Computed values

NiBaSi2 (#166) / r²SCAN / ρ × λ (worst axis) 32.0 ×10⁻¹⁶ Ω m²
UBr2F2 (#12) / r2SCAN+rVV10 / average Bader volume per U atom 18.1 Å^3 / average Bader volume per Br atom 39.8 Å^3 / average Bader volume per F atom 16.0 Å^3
ZnTeO4 (I41md) / r2SCAN+rVV10 / ΔHf -1.29 eV atom⁻¹
Sn3InNi3 (#8) / HSE06 / mean density of states in a window of roughly ±0.2 eV centred on EF 0.351 states/eV per atom
SiBOx glass (Si:B = 92:8) / r2SCAN+rVV10 (remark: a learned potential made the glass; the cells have voids) / glass-limit thermal conductivity at room temperature from Cahill's formula 1.0 W/m·K / Cahill–Pohl κ_min in the high-temperature limit 1.2 W/m·K / compressional wave velocity 5.87 km s⁻¹ / transverse speed of sound 3.42 km s⁻¹
GaAlN2 (#156) / PET-OMAD-S+D3(BJ) (machine-learned potential) / ΔHf -0.89 eV atom⁻¹
perovskite CaSnO3(001) covered by cubic CdS(110) / r2SCAN+rVV10 with HSE06 band edges / Ev(CdS) - Ev(CaSnO3) 1.24 eV / Ec(CdS) - Ec(CaSnO3) -0.854 eV
Al2S3 (C2/m) / r²SCAN / ΔHf -1.19 eV atom⁻¹ [observed: Al2S3 (P61): formation enthalpy = -172.9 kcal/mol (298 K, combustion microbomb calorimetry)]
H-type lanthanum disilicate, free holes / r2SCAN+SOC (remark: The holes are so heavy that they may hop rather than move in bands, which the calculation assumes) / largest ratio of power factor to scattering time at room temperature 2.9 ×10¹⁰ W/(m K² s) / largest ratio of power factor to scattering time at 600 K 2.8 ×10¹⁰ W/(m K² s)
C3H9ClSi (#11), (100) plane strained biaxially by +3% / r2SCAN+D3(BJ) / total energy per atom referenced to zero strain 0.832 meV/atom / direction-averaged in-plane stress σip (positive for tension) 0.365 GPa
Au2Ba6NS (#14) / r2SCAN+rVV10 / ρ × λ (worst axis) 54.3 ×10⁻¹⁶ Ω m²
P63/mmc Nb2GaC(0001) on Pmc21 AlGaN2(100) [wurtzite (11-20)] / r2SCAN+rVV10 / minimum distance across the interface d_min 2.17 Å / interfacial dipole energy 0.645 eV
ZnNi2Zr (#194) / r²SCAN / Im ε_inter at ħω = 0.5 eV 76 / Im ε_inter at ħω = 0.75 eV 49 / Im ε_inter at ħω = 1 eV 23 / Im ε_inter at ħω = 1.25 eV 23 / Im ε_inter at ħω = 1.5 eV 25 / Im ε_inter at ħω = 2 eV 16
C7H8N4S (#4) / r2SCAN+rVV10 / 2p orbital population per C atom (occupied states) 2.6 / C 2p-band center vs. VBM (occupied states) -5.66 eV / 1s orbital population per H atom (occupied states) 0.7 / H 1s-band center vs. VBM (occupied states) -6.04 eV / 2p orbital population per N atom (occupied states) 3.2 / N 2p-band center vs. VBM (occupied states) -5.10 eV
ZnSb2 (P21/c) / r2SCAN+rVV10 / ΔHf -0.06 eV atom⁻¹
rhombohedral NaInSe2(01-12) with a rhombohedral TlBiS2(0001) overlayer / r2SCAN+rVV10 / ideal work of separation 0.361 J/m^2 / minimum distance across the interface d_min 3.54 Å / interfacial dipole energy -1.20 eV
Na2TlAg3Cl6 (C2/m) / r2SCAN+rVV10 / formation energy relative to the convex hull 41 meV/atom / energy of cohesion 3.05 eV atom⁻¹ / crystal density 4.76 g/cm³ / ΔHf (incl. SOC) -1.200 eV atom⁻¹
cubic BaO(100) with a cubic ZrO2(110) overlayer / r2SCAN+rVV10 / ideal work of separation 1.23 J/m^2 / minimum distance across the interface d_min 2.07 Å / interfacial dipole energy 2.53 eV
Zn9Ni2Ba (#141) / r²SCAN / shear modulus G 33 GPa / Young's modulus of elasticity 88 GPa
cubic AlAs(110) with a cubic ScPdSb(110) overlayer / r2SCAN+rVV10 / ideal work of separation 1.26 J/m^2 / minimum distance across the interface d_min 2.45 Å / interfacial dipole energy -0.432 eV
Ni2CuK3F9 (#12) / r2SCAN+U / 3p orbital population per K atom (occupied states) 6.0 / K 3p-band center vs. VBM (occupied states) -11.13 eV / 3d orbital population per Cu atom (occupied states) 9.1 / Cu 3d-band center vs. VBM (occupied states) -3.38 eV / 3d orbital population per Ni atom (occupied states) 8.1 / Ni 3d-band center vs. VBM (occupied states) -2.21 eV
Ti3Fe2Pd2As4 (Pm) / r²SCAN / atomic volume 16.0 Å³/atom
tetragonal MgAs4(100) with a cubic Ge(110) overlayer / r2SCAN+rVV10 / ideal work of separation 1.10 J/m^2 / minimum distance across the interface d_min 2.43 Å
TeSeO4 (#9), Sb(Te) / HSE06 / transition level ε(+1/-1) measured from the VBM 1.42 eV / transition level ε(+1/-1) measured down from the CBM 2.77 eV